First-principles data

ZrMnCuSi2 [I-4m2] by r²SCAN => Si–Si nearest-neighbor distance 2.30 Å, Cu–Si nearest-neighbor distance 2.37 Å, Mn–Si nearest-neighbor distance 2.37 Å, Zr–Si nearest-neighbor distance 2.89 Å
Cu2ZnSiSe2S2 [Fmm2], at 300 K by r²SCAN => intragrain lattice thermal conductivity along a for a grain size of 100 nm 2.8 W/m·K, intragrain lattice thermal conductivity along b for a grain size of 100 nm 2.9 W/m·K, intragranular κ_lat along the c axis (grain size 100 nm) 2.2 W/m·K
MgHg2Se2S [Cmc21], holes by HSE06 with spin–orbit coupling => maximum S²σ/τ at 300 K 5.8 ×10¹⁰ W/(m K² s), maximum S²σ/τ at 600 K 18 ×10¹⁰ W/(m K² s), maximum S²σ/τ at 900 K 33 ×10¹⁰ W/(m K² s)
Cr2S3(2-1-14) surface [P-31c, No. 163], terminated by 3 S, with 4 Cr beneath by r²SCAN => local magnetic moment of the topmost Cr atoms 2.62 μ_B
LaCuW2O8 [P-1, No. 2] by r²SCAN => EFG Vzz (La) 15.0 ×10²¹ V/m², ηQ(La) 0.37, magnitude of the La quadrupole coupling constant 74.8 MHz, maximum lanthanum nuclear quadrupole resonance (NQR) frequency 15.8 MHz, EFG Vzz (Cu) -8.80 ×10²¹ V/m², ηQ(Cu) 0.49
YbRu2Al10 [Cmcm, No. 63] by r²SCAN => density of states at the Fermi level 0.40 per eV per atom
SrV2O4 [Pmmn, No. 59] by r²SCAN => TN 151 K, mean-field critical temperature 309 K, magnon band width 142 meV, lowest magnon velocity 4.8 km/s
Cu2GaBS4 [I-4, No. 82] by r²SCAN => convex hull distance ΔE_hull 9 meV atom⁻¹, energy of cohesion 4.15 eV atom⁻¹, mass per unit volume 4.29 g/cm^3
orthorhombic CaMnO3 (001) on a trigonal Te (10-10) substrate by r²SCAN+rVV10 with HSE06 band edges => VBO (CaMnO3 − Te) -2.19 eV, CBO (CaMnO3 − Te) -0.70 eV
NbVMoRu [F-43m, No. 216] by r²SCAN => single-crystal elastic constant C11 466 GPa, single-crystal elastic constant C12 136 GPa, single-crystal elastic constant C44 86.0 GPa
chalcopyrite ZnGeAs2, As-on-Ge antisite defect by r²SCAN with HSE06 band edges => number of unpaired electrons per defect of charge +1 0.00, number of unpaired electrons per defect of charge 0 1
YScSe [P4/nmm, No. 129], with the lattice vectors of YScTe by PET-MAD-S 1.6 (machine-learned potential) => K0 46 GPa
CsSmMnSe3 [Cmcm] by r²SCAN+rVV10 (remark: 4f levels left out) => computed minimum direct band gap 2.06 eV
AgHg2InSe3S [Cm, No. 8] by HSE06 => computed VBM–CBM gap 0.2 eV
γ′-TiCo3 by PBEsol => total magnetic moment per atom 0.6 μB/atom
Hf3TiC2S2 [P-3m1, No. 164], (0001)-plane biaxial strain: +1.2% by PBEsol => E(ε) − E(0) 4.558 meV atom⁻¹, mean in-plane stress (negative in compression) 4.369 GPa
CaHfO3(10-14) surface [R-3, No. 148] by r²SCAN => surface energy 1.1 J/m²
tetragonal LiInO2(100) surface by r²SCAN+rVV10 => surface ionisation energy 5.7 eV
Rb2RhAgH6 [P-3m1, No. 164] by r²SCAN => EFG Vzz (Ag) -21.0 ×10²¹ V/m², ηQ(Ag) 0.00, EFG Vzz (H) 0.97 ×10²¹ V/m², ηQ(H) 0.08, magnitude of the H quadrupole coupling constant 0.067 MHz, maximum hydrogen nuclear quadrupole resonance (NQR) frequency 0.052 MHz
NaLi2Sc4W3Mo2Co2 [P4/mmm, No. 123] by PBEsol => K0 61 GPa
Y2Ti4O11 [C2/c] by r²SCAN => Bader volume averaged over Y sites 12.4 Å^3, Bader volume averaged over Ti sites 7.0 Å^3, Bader volume averaged over O sites 13.2 Å^3
zeolite Li-ABW (LiAlSiO4·H2O) by r²SCAN => Li root mean square displacement (1D RMSD) at 0 K 0.082 Å, Al root mean square displacement (1D RMSD) at 0 K 0.044 Å, H root mean square displacement (1D RMSD) at 0 K 0.166 Å, Si root mean square displacement (1D RMSD) at 0 K 0.042 Å, O root mean square displacement (1D RMSD) at 0 K 0.064 Å
TiCoPtAl [F-43m, No. 216] by r²SCAN => density of states at the Fermi level 0.19 per eV per atom
KBa2UO5 [Immm, No. 71] by r²SCAN+U => electron effective mass 2.10 m0